Formula & Space group & Method & Result \\
\hline
Ba$_3$Al$_2$P$_4$ & Pnma, No. 62 & DFT (r2SCAN) & shear modulus 26 GPa; Young's modulus 65 GPa \\
V2CuZn & Pmma & DFT (r2SCAN) & shear modulus 60.5 GPa; Young's modulus 161 GPa; Poisson ratio 0.33; density 7.45 g/cm³; hydrostatic bulk modulus 161 GPa; universal anisotropy index 1.5 \\